Calculated properties

tetragonal AlGaP2 (space group P-4m2) by DFT (LDA) => cell volume V 80.35 Å³, number of formula units Z 1
RbKSe (space group P4/nmm) by DFT-HSE06 => cell volume V (6 atoms) 226.7 Å³
Al2GeSb2 (space group I41md) by r2SCAN+rVV10 => cell volume V 559.6 Å³, number of formula units Z 4
trigonal In2Co2AuNi (space group P3m1) by WC => cell volume V (6 atoms) 87.30 Å³